Compound; Symmetry; Method; Result
Ni3Co3FeHf; No. 99; PET-OMat-S (machine-learned potential); "volume of the unit cell 95.61 Å³; number of atoms in the cell 8"
MoW3; No. 71; SevenNet-l3i5 (machine-learned potential); "volume of the unit cell 129.1 Å³; number of formula units Z 2"
Sn4S2SeTe; No. 119; DFT (r2SCAN); "volume of the unit cell 437.3 Å³; number of formula units Z 2"
Ag4Cu; Immm; hybrid DFT (HSE06); volume of the unit cell (10 atoms) 166.8 Å³
AlGaTe2; No. 187; DFT (r2SCAN); "volume of the unit cell 258.0 Å³; number of formula units Z 2"
Zn4SeO3; No. 215; PET-OMAD-S (machine-learned potential); "volume of the unit cell 111.6 Å³; number of atoms in the cell 8"
NpAg3Li2S6; No. 12; DFT (r2SCAN); volume of the unit cell (Z = 2) 453.1 Å³
CuRbSbCl5; No. 15; r2SCAN+rVV10; volume of the unit cell (32 atoms) 913.9 Å³
Tl2ClBr; No. 123; DFT (LDA); "volume of the unit cell 108.9 Å³; number of atoms in the cell 4"
Cu2MgO3; No. 59; DFT (LDA); "volume of the unit cell 117.1 Å³; number of formula units Z 2; volume per atom 9.755 Å³"
orthorhombic CrNa2O4; -; revTPSS; "volume of the unit cell 394.8 Å³; number of atoms in the cell 28; volume per atom 14.10 Å³"
RuNi4Ga5; P4/mmm; MACE-MPA-0 (machine-learned potential); "volume of the unit cell 127.6 Å³; number of atoms in the cell 10; volume per atom 12.76 Å³"
SnZnAg2S4; No. 31; SevenNet-0 (machine-learned potential); "volume of the unit cell 380.2 Å³; number of formula units Z 2"
Ga4B2Sb3P3; No. 1; DFT (LDA); "volume of the unit cell 235.2 Å³; number of formula units Z 1; volume per atom 19.60 Å³"
Ni3Sm5C; No. 11; DFT (r2SCAN); "volume of the unit cell 402.1 Å³; number of atoms in the cell 18; volume per atom 22.34 Å³"
In2GaNaF6; No. 166; DFT-PBEsol; "volume of the unit cell (hexagonal axes, 30 atoms) 443.0 Å³; volume per atom 14.77 Å³"
cubic ZrO2; No. 225; PET-OMat-S (machine-learned potential); "volume of the unit cell 134.0 Å³; number of atoms in the cell 12"
NbTa4C4; No. 87; MACE-MPA-0 (machine-learned potential); "volume of the unit cell 219.1 Å³; number of formula units Z 2"
CrB2; No. 194; hybrid DFT (HSE06); "volume of the unit cell (12 atoms) 90.94 Å³; volume per atom 7.578 Å³"
Ta4Sr3O12; No. 204; DFT (r2SCAN); "volume of the unit cell (38 atoms) 510.0 Å³; volume per atom 13.42 Å³"
ReTa; No. 65; DFT-PBE; volume of the unit cell (4 atoms) 65.17 Å³
GaAg7; No. 47; DFT-PBEsol; volume of the unit cell (Z = 1) 132.3 Å³
IrTiGe; No. 62; hybrid DFT (HSE06); "volume of the unit cell 180.8 Å³; number of atoms in the cell 12"
YPd7; Fm-3m; DFT-PBEsol; "volume of the unit cell 497.8 Å³; number of formula units Z 4"